Computed values

crystal  symmetry  functional  result
Cu₂Ge₃  P6₃/mmc, #194  GGA-PBEsol  unit cell volume 160.2 Å³; number of formula units Z 2
Nb2O5  Pnma  r²SCAN  unit cell volume 393.8 Å³; number of atoms in the cell 28
RbCsZn₂As₂  P-3m1, #164  SevenNet-l3i5 (machine-learned potential)  unit cell volume 186.1 Å³; number of formula units Z 1; volume per atom 31.02 Å³
InGa5N6  P31m  PET-MAD-S 1.6+D3(BJ) (machine-learned potential)  unit cell volume 142.6 Å³; number of formula units Z 1
MnSb₂FeO₆  C2/c, #15  PBE+U  unit cell volume (40 atoms) 519.2 Å³
InGa₂AlSb₄  P1, #1  GGA-PBEsol  unit cell volume 242.1 Å³; number of atoms in the cell 8; volume per atom 30.26 Å³
CdHgSSe  R3m, #160  r²SCAN  unit cell volume (hexagonal axes, 12 atoms) 330.0 Å³; volume per atom 27.50 Å³
LiCa2BiO4  P4/mmm  MACE-MPA-0 (machine-learned potential)  unit cell volume (8 atoms) 120.3 Å³; volume per atom 15.03 Å³
MgCd₂S₂Se  P3m1, #156  SevenNet-0 (machine-learned potential)  unit cell volume 158.3 Å³; number of atoms in the cell 6
LiRuO2  Pnnm  MACE-MPA-0 (machine-learned potential)  unit cell volume (Z = 2) 73.97 Å³
InGa4PAs4  Imm2  MACE-MPA-0 (machine-learned potential)  unit cell volume 484.3 Å³; number of formula units Z 2
Ni₆Ag₂BiSb  Pmm2, #25  MACE-MPA-0 (machine-learned potential)  unit cell volume (10 atoms) 159.4 Å³